Simulation summary

Compound, Symmetry, System, measured, Theory, Remark, Result
monoclinic SnGe3Se4, #8, -, -, rVV10, -, hole mass (harmonic mean over directions) 0.678 m_e; shear modulus (Hill average) 5.88 GPa; Young's modulus (Hill average) 15.88 GPa; highest zone-centre vibration of the computed cell 226.0 cm⁻¹; energy of mixing from GeSe and SnSe in the I4/m structure 3.697 meV/atom; Poisson's ratio (Hill average) 0.351
tetragonal C8H32N4O16P4, #82, at 1 gigapascals, -, r2SCAN, doubtful, hole mass (harmonic mean over directions) 8.204 m_e
RuO4, C2/c, -, -, HSE06+D3, doubtful, hole mass (harmonic mean over directions) 4.371 m_e
tetragonal MnZn3Te4, #111, -, -, r2SCAN+rVV10, -, hole mass (harmonic mean over directions) 0.351 m_e; largest spin moment on one atom 4.509 μB
rhombohedral Ag2HfSeO6, #146, -, -, r2SCAN, doubtful, hole mass (harmonic mean over directions) 2.024 m_e
tetragonal Ba2ZrGeO6, #123, -, -, vdW-DF3-opt2, doubtful, hole mass (harmonic mean over directions) 1.206 m_e
monoclinic Ba2SrZnS4, #10, -, -, r2SCAN+SOC, doubtful, hole mass (harmonic mean over directions) 0.577 m_e
wurtzite GaP, P63mc, -, "GaP (cubic, F-43m): hole mass 0.6 m_e", PBEsol, -, hole mass (harmonic mean over directions) 0.258 m_e
hexagonal Bi2Si3O9, #176, at 8 gigapascals, -, TPSS, -, hole mass (harmonic mean over directions) 1.314 m_e
CaC2-type BaO2, -, -, -, PBEsol, doubtful: two programs disagree under PBEsol, hole mass (harmonic mean over directions) 2.926 m_e
monoclinic K2Tl3InCl6, #5, -, -, r2SCAN, doubtful, hole mass (harmonic mean over directions) 1.093 m_e
rhombohedral Pb2Zn3Se3Te2, #160, at 1 gigapascals, -, r2SCAN, -, hole mass (harmonic mean over directions) 0.440 m_e
tetragonal CsKNa2Se2, #99, -, -, r2SCAN, -, hole mass (harmonic mean over directions) 1.245 m_e
rhombohedral MgBe4S2Se3, #160, -, -, PBEsol, -, hole mass (harmonic mean over directions) 0.493 m_e; shear modulus (Hill average) 37.83 GPa; Young's modulus (Hill average) 97.29 GPa; elastic constant C11 137.8 GPa; elastic constant C12 44.67 GPa
orthorhombic NaAgO2, #47, -, -, MGGAC, -, hole mass (harmonic mean over directions) 1.865 m_e
trigonal NiPtO4, #164, uniaxial strain ε = -2% along [0001], -, optB88-vdW, doubtful: the gap is so narrow that the bands may be inverted, hole mass (harmonic mean over directions) 2.573 m_e